DFT results

Q: What does HSE06+SOC give for conduction electrons in SrCaZr<sub>2</sub>O<sub>6</sub> in #65?
A: The Seebeck coefficient S at T = 300 K and doping concentration 1e+18 cm⁻³ is -486 μV/K, the Seebeck coefficient S at T = 300 K and doping concentration 1e+19 cm⁻³ is -294 μV/K, the Seebeck coefficient S at T = 300 K and doping concentration 1e+20 cm⁻³ is -131 μV/K and the Seebeck coefficient S at T = 300 K and doping concentration 1e+21 cm⁻³ is -35 μV/K.

Task: estimate the HSE06+SOC result for holes in GaH2P3O10·2H2O in P2/c (remark: The holes are so heavy that they may hop rather than move in bands, which the calculation assumes).
Answer: Seebeck coefficient S at T = 300 K and doping concentration 1e+18 cm⁻³ 699 μV/K, Seebeck coefficient S at T = 300 K and doping concentration 1e+19 cm⁻³ 501 μV/K, Seebeck coefficient S at T = 300 K and doping concentration 1e+20 cm⁻³ 302 μV/K and Seebeck coefficient S at T = 300 K and doping concentration 1e+21 cm⁻³ 102 μV/K

Q: What does HSE06+SOC give for p-type conduction in CaSn<sub>2</sub>O<sub>5</sub> in #2?
A: The Seebeck coefficient S at T = 300 K and doping concentration 1e+18 cm⁻³ is 745 μV/K, the Seebeck coefficient S at T = 300 K and doping concentration 1e+19 cm⁻³ is 547 μV/K, the Seebeck coefficient S at T = 300 K and doping concentration 1e+20 cm⁻³ is 351 μV/K and the Seebeck coefficient S at T = 300 K and doping concentration 1e+21 cm⁻³ is 165 μV/K.

Task: estimate the HSE06+SOC result for p-type conduction in Mg<sub>3</sub>Nb<sub>2</sub>O<sub>8</sub> in #64.
Answer: Seebeck coefficient S at T = 300 K and doping concentration 1e+18 cm⁻³ 729 μV/K, Seebeck coefficient S at T = 300 K and doping concentration 1e+19 cm⁻³ 531 μV/K, Seebeck coefficient S at T = 300 K and doping concentration 1e+20 cm⁻³ 334 μV/K and Seebeck coefficient S at T = 300 K and doping concentration 1e+21 cm⁻³ 148 μV/K

Task: estimate the HSE06+SOC result for electrons in Pt5InAs in P4/mmm.
Answer: Seebeck coefficient S at T = 300 K and doping concentration 1e+18 cm⁻³ -2 μV/K, Seebeck coefficient S at T = 300 K and doping concentration 1e+19 cm⁻³ -2 μV/K, Seebeck coefficient S at T = 300 K and doping concentration 1e+20 cm⁻³ -2 μV/K and Seebeck coefficient S at T = 300 K and doping concentration 1e+21 cm⁻³ -5 μV/K

Task: estimate the r²SCAN+SOC result for conduction electrons in β-BaCu<sub>2</sub>S<sub>2</sub> (remark: The undoped crystal's own electrons and holes change the coefficient by 10 μV/K or more up to 10¹⁹ per cm³ at 900 K, and the second set's often at heavier doping and lower temperature too. Those values hang on the gap, and on giving electrons and holes the same relaxation time. r2SCAN usually makes a gap too narrow. HSE06 gives these bands a gap of 1.45 eV).
Answer: Seebeck coefficient S at T = 300 K and doping concentration 1e+18 cm⁻³ -402 μV/K, Seebeck coefficient S at T = 300 K and doping concentration 1e+19 cm⁻³ -214 μV/K and Seebeck coefficient S at T = 300 K and doping concentration 1e+20 cm⁻³ -82 μV/K

Task: estimate the r²SCAN+SOC result for conduction electrons in BaAsS<sub>3</sub> in #14.
Answer: Seebeck coefficient S at T = 300 K and doping concentration 1e+18 cm⁻³ -694 μV/K, Seebeck coefficient S at T = 300 K and doping concentration 1e+19 cm⁻³ -496 μV/K, Seebeck coefficient S at T = 300 K and doping concentration 1e+20 cm⁻³ -299 μV/K and Seebeck coefficient S at T = 300 K and doping concentration 1e+21 cm⁻³ -112 μV/K

Task: estimate the r²SCAN+SOC result for holes in Bi2OSe2 in Cmc21 (remark: The undoped crystal's own electrons and holes change the coefficient by 10 μV/K or more up to 10¹⁸ per cm³ at 600 K and up to 10¹⁹ at 900 K, and the second set's often at heavier doping and lower temperature too. Those values, of which some even have their sign reversed, hang on the gap, and on giving electrons and holes the same relaxation time. r2SCAN usually makes a gap too narrow. HSE06 gives these bands a gap of 0.79 eV).
Answer: Seebeck coefficient S at T = 300 K and doping concentration 1e+18 cm⁻³ 477 μV/K, Seebeck coefficient S at T = 300 K and doping concentration 1e+19 cm⁻³ 285 μV/K, Seebeck coefficient S at T = 300 K and doping concentration 1e+20 cm⁻³ 124 μV/K and Seebeck coefficient S at T = 300 K and doping concentration 1e+21 cm⁻³ 49 μV/K

Task: estimate the HSE06+SOC result for electrons in hexagonal Pd2Ge in P-62m.
Answer: Seebeck coefficient S at T = 300 K and doping concentration 1e+18 cm⁻³ 3 μV/K, Seebeck coefficient S at T = 300 K and doping concentration 1e+19 cm⁻³ 3 μV/K, Seebeck coefficient S at T = 300 K and doping concentration 1e+20 cm⁻³ 3 μV/K and Seebeck coefficient S at T = 300 K and doping concentration 1e+21 cm⁻³ 2 μV/K

Q: What does r²SCAN+SOC give for electrons in TmCuPb in P63mc (remark: The undoped crystal's own electrons and holes change the coefficient by 10 μV/K or more up to 10²¹ per cm³ at 300 K, up to 10²¹ at 600 K and up to 10²¹ at 900 K, and the second set's often at heavier doping and lower temperature too. Those values hang on the overlap, and on giving electrons and holes the same relaxation time. r2SCAN can close a real gap. In the DFT code and without spin-orbit coupling, HSE06 gives these bands no gap)?
A: The Seebeck coefficient S at T = 300 K and doping concentration 1e+18 cm⁻³ is -14 μV/K, the Seebeck coefficient S at T = 300 K and doping concentration 1e+19 cm⁻³ is -14 μV/K, the Seebeck coefficient S at T = 300 K and doping concentration 1e+20 cm⁻³ is -14 μV/K and the Seebeck coefficient S at T = 300 K and doping concentration 1e+21 cm⁻³ is -13 μV/K.

Q: What does HSE06+SOC give for conduction electrons in Al<sub>4</sub>SiO<sub>8</sub> in #12?
A: The Seebeck coefficient S at T = 300 K and doping concentration 1e+18 cm⁻³ is -379 μV/K, the Seebeck coefficient S at T = 300 K and doping concentration 1e+19 cm⁻³ is -190 μV/K and the Seebeck coefficient S at T = 300 K and doping concentration 1e+20 cm⁻³ is -57 μV/K.

Task: estimate the HSE06+SOC result for p-type conduction in Ca<sub>2</sub>SiS<sub>4</sub> in #62.
Answer: Seebeck coefficient S at T = 300 K and doping concentration 1e+18 cm⁻³ 607 μV/K, Seebeck coefficient S at T = 300 K and doping concentration 1e+19 cm⁻³ 409 μV/K, Seebeck coefficient S at T = 300 K and doping concentration 1e+20 cm⁻³ 212 μV/K and Seebeck coefficient S at T = 300 K and doping concentration 1e+21 cm⁻³ 49 μV/K

Task: estimate the HSE06+SOC result for conduction electrons in CaBi<sub>2</sub>O<sub>5</sub> in #63.
Answer: Seebeck coefficient S at T = 300 K and doping concentration 1e+21 cm⁻³ 0 μV/K

Q: What does r²SCAN+SOC give for conduction electrons in CuIn<sub>3</sub>P<sub>2</sub>S<sub>2</sub> in #115 (remark: The undoped crystal's own electrons and holes change the coefficient by 10 μV/K or more up to 10¹⁸ per cm³ at 600 K and up to 10¹⁹ at 900 K, and the second set's often at heavier doping and lower temperature too. Those values hang on the gap, and on giving electrons and holes the same relaxation time. r2SCAN usually makes a gap too narrow. HSE06 gives these bands a gap of 1.02 eV)?
A: The Seebeck coefficient S at T = 300 K and doping concentration 1e+18 cm⁻³ is -177 μV/K and the Seebeck coefficient S at T = 300 K and doping concentration 1e+19 cm⁻³ is -62 μV/K.

Task: estimate the r²SCAN+SOC result for p-type conduction in IrAsP in #14 (remark: The undoped crystal's own electrons and holes change the coefficient by 10 μV/K or more up to 10¹⁸ per cm³ at 900 K, and the second set's often at heavier doping and lower temperature too. Those values hang on the gap, and on giving electrons and holes the same relaxation time. r2SCAN usually makes a gap too narrow. HSE06 gives these bands a gap of 1.30 eV).
Answer: Seebeck coefficient S at T = 300 K and doping concentration 1e+18 cm⁻³ 448 μV/K, Seebeck coefficient S at T = 300 K and doping concentration 1e+19 cm⁻³ 257 μV/K, Seebeck coefficient S at T = 300 K and doping concentration 1e+20 cm⁻³ 114 μV/K and Seebeck coefficient S at T = 300 K and doping concentration 1e+21 cm⁻³ 57 μV/K

Q: What does HSE06+SOC give for conduction electrons in Ba<sub>6</sub>Hf<sub>5</sub>S<sub>16</sub> in #139?
A: The Seebeck coefficient S at T = 300 K and doping concentration 1e+18 cm⁻³ is -399 μV/K, the Seebeck coefficient S at T = 300 K and doping concentration 1e+19 cm⁻³ is -202 μV/K and the Seebeck coefficient S at T = 300 K and doping concentration 1e+20 cm⁻³ is -53 μV/K.